Pb2RaO2Te in P21/m, No. 11 by r2SCAN+rVV10 -> nearest neighbours (Pb–O) 2.19 Å, nearest neighbours (Ra–O) 2.72 Å, nearest neighbours (Pb–Te) 3.10 Å
I-42d CuAlTe2(001) on F-43m CdSe(100), fit 2 by r2SCAN+rVV10 (remark: not checked against measurements) -> valence offset (film less substrate) 1.25 eV, conduction offset (film less substrate) 1.89 eV
TaAcPbO6 in P-31c, No. 163 by r²SCAN -> calculated band gap 2.55 eV
NpZnO4 in Cmmm, No. 65 by HSE06 -> calculated band gap 3.11 eV
RhSb in P63/mmc, No. 194 by r²SCAN -> absorption of a small sphere in water (400 to 700 nm) 22 μm²/μm³, absorption of a small sphere in water (700 to 1350 nm) 6.8 μm²/μm³
MgBi2Te4 in R-3m, No. 166 by r2SCAN+rVV10 -> shear modulus 16.5 GPa, Young's modulus 42.2 GPa, Poisson ratio 0.28, density 6.86 g/cm³, hydrostatic bulk modulus 30.3 GPa, universal anisotropy index 0.50
Au5V4Nb in P4/mmm, No. 123 by r²SCAN -> volume 15.7 Å³/atom
CoCrV2 in P4/mmm, No. 123 by r²SCAN -> log moment slope with log volume 7.56, hydrostatic bulk modulus 178 GPa
ordered Hg0.5Cd0.5Te in Pmn21, No. 31, interstitial Te, in the growth that favours it most by r2SCAN+rVV10 with HSE06 band edges (remark: further charges may be stable) -> formation energy with Fermi level in mid gap 1.38 eV
GaPdY in Pnma, No. 62 by r²SCAN -> unscreened plasma energy of free electrons 3.79 eV, least unscreened plasma energy over polarisations 3.07 eV, lowest plasmon 13.25 eV, plasmonic quality −ε1/ε2 at 633 nm 0.49, sunlight absorbed by an opaque piece 40 %, daylight through a 10 nm film 37 %
Ca5Po4Se in Immm, No. 71 by r2SCAN shifted to the HSE06 gap + SOC -> refractive index at 589 nm (along a) 2.92, refractive index at 589 nm (along b) 2.90, refractive index at 589 nm (along c) 2.93
Pb4Rh3Co3Ba2 in P6/mmm, No. 191, 1 + 1 superlattice by HSE06 (remark: doubtful) -> net magnetic moment 0.52 μB/atom
non-crystalline Ni0.65Hf0.16Co0.09N0.1 by r²SCAN (remark: a learned potential made the glass; this method failed its lab check) -> vibrational thermal conductivity at 300 K 0.68 W/(m K)
Pd3NiTi2HfAs4 in Pm, No. 6 by r²SCAN -> elastic constant (C11) 189 GPa, elastic constant (C12) 108 GPa, elastic constant (C13) 95.0 GPa, elastic constant (C22) 198 GPa, elastic constant (C23) 113 GPa, elastic constant (C33) 261 GPa
chalcopyrite copper gallium selenide by r²SCAN -> band centre from the valence band top (filled shells, Se 4p) -3.90 eV
HfS3 (hafnium trisulfide) in P21/m, No. 11 by r2SCAN + SOC -> undoped Seebeck coefficient with scattering by density of states (900 K) -693 μV/K